K2Cu2Te5 (Cmcm, no. 63) / r2SCAN+rVV10 / resistivity times mean free path along worst axis: 729 ×10⁻¹⁶ Ω m²
cubic BN(110)/cubic C(100) stack, lattice match 4 / r2SCAN+rVV10 / shortest distance across: 1.35 Å
Ti2GaS (R3m) / HSE / volume: 15.9 Å³/atom
KSc3Cr2O8(OH)6 (R-3m, no. 166) / r²SCAN / electrons per atom (filled shells, K 3p): 6.0 / band centre from the valence band top (filled shells, K 3p): -10.50 eV / electrons per atom (filled shells, Sc 3d): 1.1 / band centre from the valence band top (filled shells, Sc 3d): -2.49 eV / electrons per atom (filled shells, Cr 3d): 3.9 / band centre from the valence band top (filled shells, Cr 3d): -3.63 eV
Zr4CoSi (P4/mcc, no. 124) / r2SCAN + spin-orbit coupling / magnetic anisotropy constant: -0.78 MJ/m³ / magnetic anisotropy energy: -0.55 meV per magnetic atom
La3Pd9PtB2 (P-3m1, no. 164) / r²SCAN / interband ε2 (0.5 eV): 53 / interband ε2 (0.75 eV): 46 / interband ε2 (1 eV): 31 / interband ε2 (1.25 eV): 27 / interband ε2 (1.5 eV): 25 / interband ε2 (2 eV): 17
Hf5Sn4 (P63/mcm) / r²SCAN (remark: metallic, and in good metals electrons carry most of the heat) / bulk over shear modulus: 1.72 / longitudinal sound speed: 4.25 km/s / transverse sound speed: 2.43 km/s / mean sound speed: 2.70 km/s / Debye temperature: 289 K / minimum lattice thermal conductivity: 0.65 W/(m K)
P-62m Pd2Si(0001) on Fd-3m C(111) / r2SCAN+rVV10 / shortest distance across: 1.99 Å
C12H24MgO2 (P-1, no. 2) / r2SCAN+rVV10 / elastic constant (C45): -0.6 GPa / elastic constant (C46): -1.4 GPa / elastic constant (C56): -1.9 GPa
Mo2VSi2 (P4/mbm, no. 127) / PET-OMAD-S (machine-learned potential) (remark: without LO-TO splitting) / top optical phonon: 499 cm-1
MgIrGa (P-6m2) / r²SCAN / permittivity at 633 nm (ε1): 1.4 / permittivity at 633 nm (ε2): 15
YCuTe2 (P3m1, no. 156) / r2SCAN+rVV10 shifted to the HSE06 gap / refractive index at 589 nm (across c): 4.32 / refractive index at 589 nm (along c): 4.86
Cu2NiCr3Se8 (R-3m, no. 166) / r²SCAN / electrons per atom (filled shells, Se 4p): 4.6 / band centre from the Fermi level (filled shells, Se 4p): -3.23 eV
Cu2B2Se3S (C2, no. 5), p-type transport / r2SCAN + spin-orbit coupling / highest power factor over relaxation time (with a coefficient of at least 100 microvolt per K, 300 K): 4.9 ×10¹⁰ W/(m K² s)
Hf4IrCu3 (Pmmm, no. 47) / r²SCAN / nearest neighbours (Hf–Cu): 2.75 Å / nearest neighbours (Hf–Ir): 2.80 Å
NbCo (Pnma, no. 62) / r²SCAN / electrons per atom (filled shells, Nb 4d): 4.3 / band centre from the Fermi level (filled shells, Nb 4d): -2.61 eV / electrons per atom (filled shells, Co 3d): 7.8 / band centre from the Fermi level (filled shells, Co 3d): -2.39 eV